According to HSE06 with spin–orbit coupling, Ca4In2N (I41/amd) has a Seebeck coefficient S (undoped, DOS scattering, 300 K) of -12 μV/K, a Seebeck coefficient S (undoped, DOS scattering, 600 K) of -13 μV/K and a Seebeck coefficient S (undoped, DOS scattering, 900 K) of -13 μV/K.

According to HSE06 with spin–orbit coupling, Pt4Zr2HfSb4 (I-42m, tetragonal) has a Seebeck coefficient S (undoped, DOS scattering, 600 K) of -831 μV/K and a Seebeck coefficient S (undoped, DOS scattering, 900 K) of -544 μV/K.

According to r²SCAN with spin–orbit coupling, ZnCdTe2 (Cm, monoclinic) has a Seebeck coefficient S (undoped, DOS scattering, 600 K) of -1009 μV/K and a Seebeck coefficient S (undoped, DOS scattering, 900 K) of -676 μV/K.

According to r²SCAN with spin–orbit coupling, BiS2 (C2/m) (remark: The undoped crystal's own electrons and holes change the coefficient by 10 μV/K or more up to 10¹⁸ per cm³ at 900 K, and the second set's often at heavier doping and lower temperature too. Those values hang on the gap, and on giving electrons and holes the same relaxation time. r2SCAN usually makes a gap too narrow. HSE06 gives these bands a gap of 1.23 eV) has a Seebeck coefficient S (undoped, DOS scattering, 600 K) of -403 μV/K and a Seebeck coefficient S (undoped, DOS scattering, 900 K) of -210 μV/K.

According to HSE06 with spin–orbit coupling, Ba3Zn2As4 (C2/m) has a Seebeck coefficient S (undoped, DOS scattering, 300 K) of -9 μV/K, a Seebeck coefficient S (undoped, DOS scattering, 600 K) of -15 μV/K and a Seebeck coefficient S (undoped, DOS scattering, 900 K) of -25 μV/K.

At the HSE06 with spin–orbit coupling level, rock salt yttrium arsenide shows a Seebeck coefficient S (undoped, DOS scattering, 300 K) of -9 μV/K, a Seebeck coefficient S (undoped, DOS scattering, 600 K) of -14 μV/K and a Seebeck coefficient S (undoped, DOS scattering, 900 K) of -16 μV/K.

According to r²SCAN with spin–orbit coupling, chalcopyrite SnBeP2 has a Seebeck coefficient S (undoped, DOS scattering, 600 K) of -112 μV/K and a Seebeck coefficient S (undoped, DOS scattering, 900 K) of -97 μV/K.

At the r²SCAN with spin–orbit coupling level, shandite-type Pb2Pd3S2 (remark: The undoped crystal's own electrons and holes change the coefficient by 10 μV/K or more up to 10²¹ per cm³ at 300 K, up to 10²¹ at 600 K and up to 10²¹ at 900 K, and the second set's often at heavier doping and lower temperature too. Those values, of which some even have their sign reversed, hang on the overlap, and on giving electrons and holes the same relaxation time. r2SCAN can close a real gap) shows a Seebeck coefficient S (undoped, DOS scattering, 300 K) of -40 μV/K, a Seebeck coefficient S (undoped, DOS scattering, 600 K) of -85 μV/K and a Seebeck coefficient S (undoped, DOS scattering, 900 K) of -102 μV/K.

At the r²SCAN with spin–orbit coupling level, SnCu2O3 (Imm2, orthorhombic) (remark: The undoped crystal's own electrons and holes change the coefficient by 10 μV/K or more up to 10²¹ per cm³ at 300 K, up to 10²¹ at 600 K and up to 10²¹ at 900 K, and the second set's often at heavier doping and lower temperature too. Those values, of which some even have their sign reversed, hang on the overlap, and on giving electrons and holes the same relaxation time. r2SCAN can close a real gap. HSE06 gives these bands no gap) shows a Seebeck coefficient S (undoped, DOS scattering, 300 K) of 15 μV/K, a Seebeck coefficient S (undoped, DOS scattering, 600 K) of -30 μV/K and a Seebeck coefficient S (undoped, DOS scattering, 900 K) of -67 μV/K.

At the r²SCAN with spin–orbit coupling level, monoclinic Cu2SiS3 (remark: The undoped crystal's own electrons and holes change the coefficient by 10 μV/K or more up to 10¹⁹ per cm³ at 900 K, and the second set's often at heavier doping and lower temperature too. Those values hang on the gap, and on giving electrons and holes the same relaxation time. r2SCAN usually makes a gap too narrow. HSE06 gives these bands a gap of 1.75 eV) shows a Seebeck coefficient S (undoped, DOS scattering, 600 K) of -100 μV/K and a Seebeck coefficient S (undoped, DOS scattering, 900 K) of -216 μV/K.

At the HSE06 with spin–orbit coupling level, Sc2Se3 (scandium(III) selenide) (C2/m, monoclinic) shows a Seebeck coefficient S (undoped, DOS scattering, 600 K) of 258 μV/K and a Seebeck coefficient S (undoped, DOS scattering, 900 K) of 182 μV/K.

According to HSE06 with spin–orbit coupling, In2SrP2 (R-3m, rhombohedral) has a Seebeck coefficient S (undoped, DOS scattering, 600 K) of -631 μV/K and a Seebeck coefficient S (undoped, DOS scattering, 900 K) of -344 μV/K.

At the HSE06 with spin–orbit coupling level, VBa4N4 (P-1, triclinic) shows a Seebeck coefficient S (undoped, DOS scattering, 300 K) of -216 μV/K, a Seebeck coefficient S (undoped, DOS scattering, 600 K) of -23 μV/K and a Seebeck coefficient S (undoped, DOS scattering, 900 K) of 35 μV/K.

According to r²SCAN with spin–orbit coupling, BiSr4SbO (I4mm, tetragonal) (remark: The undoped crystal's own electrons and holes change the coefficient by 10 μV/K or more up to 10¹⁸ per cm³ at 900 K, and the second set's often at heavier doping and lower temperature too. Those values hang on the gap, and on giving electrons and holes the same relaxation time. r2SCAN usually makes a gap too narrow. HSE06 gives these bands a gap of 1.11 eV) has a Seebeck coefficient S (undoped, DOS scattering, 600 K) of -491 μV/K and a Seebeck coefficient S (undoped, DOS scattering, 900 K) of -352 μV/K.

According to HSE06 with spin–orbit coupling, half-Heusler SnPdTi (F-43m, cubic) has a Seebeck coefficient S (undoped, DOS scattering, 600 K) of -360 μV/K and a Seebeck coefficient S (undoped, DOS scattering, 900 K) of -227 μV/K.

At the HSE06 with spin–orbit coupling level, AlRb6Sb3 (P21/m, monoclinic) shows a Seebeck coefficient S (undoped, DOS scattering, 600 K) of -750 μV/K and a Seebeck coefficient S (undoped, DOS scattering, 900 K) of -499 μV/K.

According to HSE06 with spin–orbit coupling, In2S3 (R-3c) has a Seebeck coefficient S (undoped, DOS scattering, 900 K) of -706 μV/K.

According to r²SCAN with spin–orbit coupling, MgZn4Te5 (P3m1) has a Seebeck coefficient S (undoped, DOS scattering, 900 K) of -848 μV/K.